Sr3Nb2O7 (P42/mnm) by r²SCAN -> cell volume 671.0 Å³, number of atoms in the cell 48
Al2 Ga2 N1 Sb3 (#160) by HSE -> cell volume (hexagonal axes) 588.9 Å³, number of atoms in the cell 24
Bi1 Cs2 F5 O1 (#107) by r²SCAN (remark: doubtful: two programs disagree under PBEsol) -> cell volume 406.5 Å³, number of atoms in the cell 18, volume per atom 22.58 Å³
Ac2 F2 S1 Te1 (#164) by r²SCAN -> cell volume 143.8 Å³, number of atoms in the cell 6